Calculations on tetragonal As2LaMn in I4/mmm with r²SCAN yield a principal component of the electric field gradient at the lanthanum site of -2.22 ×10²¹ V/m², a ηQ(La) of 0.00, a magnitude of the La quadrupole coupling constant of 11.1 MHz, a highest nuclear quadrupole resonance frequency of lanthanum of 2.37 MHz, a principal component of the electric field gradient at the manganese site of 0.73 ×10²¹ V/m² and a ηQ(Mn) of 0.00.

Calculations on orthorhombic AlBa2S5Zr in Cmc2_1 with r2SCAN+rVV10 yield a principal component of the electric field gradient at the aluminum site of -1.81 ×10²¹ V/m², a ηQ(Al) of 0.70, a magnitude of the Al quadrupole coupling constant of 6.42 MHz, a highest nuclear quadrupole resonance frequency of aluminum of 1.78 MHz, a principal component of the electric field gradient at the zirconium site of -2.09 ×10²¹ V/m² and a ηQ(Zr) of 0.08.

Calculations on tetragonal B2BaSe4 in I4/m with r²SCAN yield a principal component of the electric field gradient at the barium site of 13.5 ×10²¹ V/m², a ηQ(Ba) of 0.00, a magnitude of the Ba quadrupole coupling constant of 76.9 MHz, a highest nuclear quadrupole resonance frequency of barium of 38.4 MHz, a principal component of the electric field gradient at the boron site of 0.00 ×10²¹ V/m² and a principal component of the electric field gradient at the selenium site of -26.0 ×10²¹ V/m².

With r2SCAN+rVV10, we obtain for SrSnOSe in Pnma a principal component of the electric field gradient at the oxygen site of 6.28 ×10²¹ V/m², a ηQ(O) of 0.00, a magnitude of the O quadrupole coupling constant of 3.88 MHz, a highest nuclear quadrupole resonance frequency of oxygen of 1.17 MHz, a principal component of the electric field gradient at the selenium site of -14.1 ×10²¹ V/m² and a ηQ(Se) of 0.29.

Calculations on orthorhombic B2Nb2Ru5Y in Cmmm with r²SCAN yield a principal component of the electric field gradient at the yttrium site of 11.7 ×10²¹ V/m² and a ηQ(Y) of 0.32.

With r²SCAN, we obtain for SrRuAgP in P4/nmm a principal component of the electric field gradient at the strontium site of -6.85 ×10²¹ V/m², a ηQ(Sr) of 0.00, a magnitude of the Sr quadrupole coupling constant of 50.5 MHz, a highest nuclear quadrupole resonance frequency of strontium of 8.42 MHz, a principal component of the electric field gradient at the ruthenium site of 6.19 ×10²¹ V/m² and a ηQ(Ru) of 0.00.

Calculations on tetragonal CSb2Sc2Ti2 in I4/mmm with r²SCAN yield a principal component of the electric field gradient at the scandium site of -4.70 ×10²¹ V/m², a ηQ(Sc) of 0.01, a magnitude of the Sc quadrupole coupling constant of 25.0 MHz, a highest nuclear quadrupole resonance frequency of scandium of 5.35 MHz, a principal component of the electric field gradient at the titanium site of -11.8 ×10²¹ V/m² and a ηQ(Ti) of 0.17.

Calculations on YPd6Si4 in P-6m2 with r²SCAN yield a principal component of the electric field gradient at the yttrium site of -4.77 ×10²¹ V/m² and a ηQ(Y) of 0.00.

With r²SCAN, we obtain for orthorhombic GeHfRh in Pnma a principal component of the electric field gradient at the germanium site of -0.76 ×10²¹ V/m², a ηQ(Ge) of 0.91, a magnitude of the Ge quadrupole coupling constant of 3.59 MHz and a highest nuclear quadrupole resonance frequency of germanium of 0.557 MHz.

With r²SCAN, we obtain for orthorhombic PtRhZr4 in Cmmm a principal component of the electric field gradient at the rhodium site of -5.53 ×10²¹ V/m² and a ηQ(Rh) of 0.07.

With r²SCAN, we obtain for orthorhombic AlCu2Pd5 in Pbam a principal component of the electric field gradient at the copper site of -0.79 ×10²¹ V/m², a ηQ(Cu) of 0.97, a magnitude of the Cu quadrupole coupling constant of 4.21 MHz, a highest nuclear quadrupole resonance frequency of copper of 2.41 MHz, a principal component of the electric field gradient at the aluminum site of 1.27 ×10²¹ V/m² and a ηQ(Al) of 0.51.

Calculations on triclinic C14H26MgO20S2 in P-1 with r2SCAN+rVV10 yield a principal component of the electric field gradient at the magnesium site of 0.26 ×10²¹ V/m², a ηQ(Mg) of 0.71, a magnitude of the Mg quadrupole coupling constant of 1.23 MHz, a highest nuclear quadrupole resonance frequency of magnesium of 0.340 MHz, a principal component of the electric field gradient at the sulfur site of -2.15 ×10²¹ V/m² and a ηQ(S) of 0.68.

Calculations on La2Ni2Al in Immm with r²SCAN yield a principal component of the electric field gradient at the lanthanum site of 8.49 ×10²¹ V/m², a ηQ(La) of 0.36, a magnitude of the La quadrupole coupling constant of 42.3 MHz, a highest nuclear quadrupole resonance frequency of lanthanum of 8.94 MHz, a principal component of the electric field gradient at the nickel site of 5.91 ×10²¹ V/m² and a ηQ(Ni) of 0.00.

Calculations on monoclinic H4LiRbZn in P2_1/m with r²SCAN yield a principal component of the electric field gradient at the rubidium site of 2.37 ×10²¹ V/m², a ηQ(Rb) of 0.78, a magnitude of the Rb quadrupole coupling constant of 7.65 MHz, a highest nuclear quadrupole resonance frequency of rubidium of 4.19 MHz, a principal component of the electric field gradient at the lithium site of -0.054 ×10²¹ V/m² and a ηQ(Li) of 0.95.

Calculations on Ca2SnS3 in Immm with r²SCAN yield a principal component of the electric field gradient at the calcium site of 0.129 ×10²¹ V/m², a ηQ(Ca) of 0.78, a magnitude of the Ca quadrupole coupling constant of 0.127 MHz, a highest nuclear quadrupole resonance frequency of calcium of 0.026 MHz, a principal component of the electric field gradient at the tin site of -5.72 ×10²¹ V/m² and a ηQ(Sn) of 0.03.

Calculations on rhombohedral HfO12P3V in R3c with r²SCAN yield a principal component of the electric field gradient at the hafnium site of 14.3 ×10²¹ V/m², a ηQ(Hf) of 0.00, a magnitude of the Hf quadrupole coupling constant of 1161 MHz, a highest nuclear quadrupole resonance frequency of hafnium of 249 MHz, a principal component of the electric field gradient at the vanadium site of 0.157 ×10²¹ V/m² and a ηQ(V) of 0.00.

With r²SCAN, we obtain for KNa3In9 in Cmce a principal component of the electric field gradient at the potassium site of 1.67 ×10²¹ V/m², a ηQ(K) of 0.29, a magnitude of the K quadrupole coupling constant of 2.44 MHz and a highest nuclear quadrupole resonance frequency of potassium of 1.24 MHz.

Calculations on tetragonal Au5SiSn in P4/mmm with r²SCAN yield a principal component of the electric field gradient at the tin site of -3.26 ×10²¹ V/m², a ηQ(Sn) of 0.00, a principal component of the electric field gradient at the silicon site of 2.32 ×10²¹ V/m² and a ηQ(Si) of 0.00.

Calculations on TlAlMo2O8 in P-3m1 with r²SCAN yield a principal component of the electric field gradient at the thallium site of -8.72 ×10²¹ V/m², a ηQ(Tl) of 0.00, a principal component of the electric field gradient at the aluminum site of -0.063 ×10²¹ V/m², a ηQ(Al) of 0.00, a magnitude of the Al quadrupole coupling constant of 0.223 MHz and a highest nuclear quadrupole resonance frequency of aluminum of 0.067 MHz.

With r²SCAN, we obtain for V6AlSb in Amm2 a principal component of the electric field gradient at the aluminum site of 0.58 ×10²¹ V/m², a ηQ(Al) of 0.24, a magnitude of the Al quadrupole coupling constant of 2.07 MHz, a highest nuclear quadrupole resonance frequency of aluminum of 0.614 MHz, a principal component of the electric field gradient at the antimony site of 2.37 ×10²¹ V/m² and a ηQ(Sb) of 0.10.

With r²SCAN, we obtain for YHf2Cu6 in P6/mmm a principal component of the electric field gradient at the yttrium site of 9.68 ×10²¹ V/m², a ηQ(Y) of 0.00, a principal component of the electric field gradient at the hafnium site of -2.93 ×10²¹ V/m², a ηQ(Hf) of 0.00, a magnitude of the Hf quadrupole coupling constant of 239 MHz and a highest nuclear quadrupole resonance frequency of hafnium of 51.2 MHz.

Calculations on orthorhombic AlGaLa in Pnma with r²SCAN yield a principal component of the electric field gradient at the lanthanum site of -3.66 ×10²¹ V/m², a ηQ(La) of 0.90, a magnitude of the La quadrupole coupling constant of 18.2 MHz, a highest nuclear quadrupole resonance frequency of lanthanum of 3.57 MHz, a principal component of the electric field gradient at the gallium site of 5.61 ×10²¹ V/m² and a ηQ(Ga) of 0.28.

Calculations on Sr2Rh4GeSb3 in P-4m2 with r²SCAN yield a principal component of the electric field gradient at the strontium site of 1.10 ×10²¹ V/m², a ηQ(Sr) of 0.28, a magnitude of the Sr quadrupole coupling constant of 8.15 MHz, a highest nuclear quadrupole resonance frequency of strontium of 1.35 MHz, a principal component of the electric field gradient at the germanium site of -8.64 ×10²¹ V/m² and a ηQ(Ge) of 0.00.

With r2SCAN+rVV10, we obtain for monoclinic C15H7NO3 in P2_1 a principal component of the electric field gradient at the nitrogen site of -6.06 ×10²¹ V/m², a ηQ(N) of 0.21, a magnitude of the N quadrupole coupling constant of 2.99 MHz and a highest nuclear quadrupole resonance frequency of nitrogen of 2.40 MHz.